DFT results

Co2Pb3 [P-3m1, trigonal]
functional: r²SCAN+rVV10
remark: another spin order may be lower
magnetic moment per formula unit: 2.65 μB

YbAu4 [I4/m, tetragonal]
functional: PBE
magnetic moment per formula unit: 0.00 μB

L12 Fe3Ga [Pm-3m, cubic]
functional: PBE
magnetic moment per formula unit: 7.02 μB

Li2RuBr6 [P-31m, trigonal]
functional: OFR2
remark: other calculations of this phase find no net moment
magnetic moment per formula unit: 2.00 μB

Sc2Mn4Co3C3 [C2/c, monoclinic]
functional: r2SCAN
magnetic moment per formula unit: 0.00 μB

Li3Ti2GeB3O12 [I-4]
functional: r2SCAN
magnetic moment per formula unit: 0.00 μB

Ba2AuF6 [Cmce]
functional: r2SCAN
magnetic moment per formula unit: 1.00 μB

Y2NiRhBi2 [P-4m2]
functional: r2SCAN
magnetic moment per formula unit: 0.00 μB

NiCr3O6 [R-3, rhombohedral]
functional: r²SCAN+U
magnetic moment per formula unit: 0.00 μB

MnTl12 [Im-3, cubic]
functional: r2SCAN
remark: another spin order may be lower
magnetic moment per formula unit: 4.28 μB

CaSc2Si2 [P4_2/mnm, tetragonal]
functional: r2SCAN
magnetic moment per formula unit: 0.00 μB

CoZn [Pmma, orthorhombic]
functional: r2SCAN
magnetic moment per formula unit: 0.00 μB

TbTiVN4 [P2_1/c, monoclinic]
functional: r2SCAN
remark: 4f moments left out
magnetic moment per formula unit: 0.00 μB

EuPdSi3 [Cmmm, orthorhombic]
functional: PBE+U
magnetic moment per formula unit: 0.00 μB

MnZn3Te2Se2 [Cmm2]
functional: HSE06
remark: not the ground state
magnetic moment per formula unit: 5.00 μB

LiCoGaH5 [P4/nmm, tetragonal]
functional: r2SCAN
magnetic moment per formula unit: 0.00 μB